| Compound | Symmetry | System | Method | Result | experiment |
|---|---|---|---|---|---|
| CaCr$_{2}$S$_{4}$ | P2/m | ↑↑↓ spin order | TASK | net moment 0.29 μB per atom | - |
| Sn$_{3}$GeS$_{4}$ | Pm | - | r2SCAN+rVV10 | mean electron mass 0.33 electron masses | - |
| BiMn$_{2}$PtO$_{8}$ | Cmmm | - | r2SCAN+U | states at the Fermi level per eV per atom of its element (Bi 6s) 0.028; states at the Fermi level per eV per atom of its element (Bi 6p) 0.013; states at the Fermi level per eV per atom of its element (Mn 3d) 0.24; states at the Fermi level per eV per atom of its element (Pt 5d) 0.050; states at the Fermi level per eV per atom of its element (O 2p) 0.055 | - |
| Sr$_{2}$Ni$_{2}$Ru$_{2}$Si$_{3}$Ge | C2 | - | rSCAN | density of states within about 0.4 eV of the Fermi level 0.395 states/eV per atom | - |
| InNpO$_{4}$(OH)$_{2}$ | P$\bar{1}$ | - | r²SCAN | electrons per atom (filled shells, In 5s) 0.5; band centre from the valence band top (filled shells, In 5s) -5.46 eV; electrons per atom (filled shells, In 5p) 0.7; band centre from the valence band top (filled shells, In 5p) -3.76 eV; electrons per atom (filled shells, Np 6d) 1.7; band centre from the valence band top (filled shells, Np 6d) -3.44 eV | - |
| Lu$_{3}$RhO | R$\bar{3}$c | - | PET-OMat-S (machine-learned potential) | shear modulus (Hill average) 41.91 GPa; Young's modulus (Hill average) 110.6 GPa; elastic constant C11 160.4 GPa; elastic constant C12 94.04 GPa; elastic constant C13 58.09 GPa; elastic constant C33 175.9 GPa | - |
| CaO | P63/mmc | temperature: 300, grain: 20 | Boltzmann equation in r2SCAN | mean lattice thermal conductivity at 300 K by the Boltzmann equation in r2SCAN 43.00 W/(m K); lattice thermal conductivity in its worst direction at 300 K by the Boltzmann equation in r2SCAN 32.25 W/(m K); ratio of the best direction's lattice thermal conductivity to the worst's at 300 K by the Boltzmann equation in r2SCAN 2.00; mean width of the phonons, as a share of their frequency, at 300 K by the Boltzmann equation in r2SCAN 1.12 %; share of the lattice thermal conductivity that is tunnelling between modes at 300 K by the Boltzmann equation in r2SCAN 0.37 %; mean lattice thermal conductivity in r2SCAN at 300 K in grains of 20 nm 11.4 W/(m K) | CaO (Fm-3m): thermal conductivity = 13.9 W/(m K) (ceramic, pore-free) |
| FeSbSe | P2$_{1}$/c | - | r²SCAN | volume 18.0 Å³ per atom | - |
| LaY2Sb3 | P-3m1 | - | r2SCAN+rVV10 | volume 31.2 Å³ per atom | - |
| dhcp palladium | - | - | WC | mean Fermi velocity 2.364 10⁵ m/s; energy relative to the fcc structure 12.94 meV/atom | - |
| NaAgC$_{2}$ (110) | P4/mmm | 10.5 Å thick film | PBEsol+D3 | surface ionization energy 5.46 eV | - |
| Co$_{3}$Se$_{4}$ (tricobalt tetraselenide) | C2/m | - | r²SCAN | interband ε2 (3 eV) 11; interband ε2 (5 eV) 6.8 | - |
| Ca$_{2}$YSbO$_{6}$ | R$\bar{3}$ | 300 K | r²SCAN | lattice thermal conductivity 4.1 W/(m K); isotopically pure lattice thermal conductivity 4.1 W/(m K); lattice thermal conductivity in 100 nm grains 3.0 W/(m K); lattice thermal diffusivity 1.7 mm²/s; isochoric heat capacity 2.45 MJ/(m³ K); heat capacity weighted anharmonic linewidth percent of frequency 3.8 | - |
| BaMgAg | Pnma | Pb$_{Mg}$, substitution level 1/8 | r²SCAN | density of states within about 0.4 eV of the Fermi level 0.595 states/eV per atom | - |
| LaRh$_{3}$Ga$_{2}$ | P6/mmm | - | r²SCAN | colour CIELAB (L*) 83; colour CIELAB (a*) -8; colour CIELAB (b*) 15; colour CIELAB (C*) 17 | - |
| Ca$_{2}$Fe(BO$_{3}$)$_{2}$ | C2/m | - | r2SCAN+U | mean field temperature 26 K; Curie Weiss temperature -23 K | - |